Compound; Space group; Method; Remark; E_f [eV/atom]; lab value
La3TlO6; Ia-3, no. 206; r2SCAN; -; -2.91; -
BN; Imm2; r2SCAN; -; -1.26; BN (phase not stated): formation enthalpy -254.1 kJ/mol (298 K)
CrFe2O5; C2/c, no. 15; r2SCAN+U; -; -1.78; -
Al4Ga3InLa2Ba2; I4mm, no. 107; r2SCAN; -; -0.46; -
GaAgBa2N; P21/m, no. 11; r2SCAN+rVV10; -; -0.50; -
half-Heusler SnAuSc; -; HSE06; doubtful: it includes the strain energy of another functional's geometry; -0.86; -
Ir4Cr3W; I4/mmm, no. 139; r2SCAN; -; -0.25; -
Ba2Al4Si3Sn; P-4m2; revTPSS; -; -0.27; -